Computed values

Formula, Symmetry, Theory, Remark, Excess enthalpy over a mechanical mixture of C2 Li2Al2Se3Te and C2 Ag2Al2Se3Te [meV per atom]
LiAgAl2Se3Te, P1, r2SCAN+D3(BJ), doubtful: it includes the strain energy of another functional's geometry, -1.880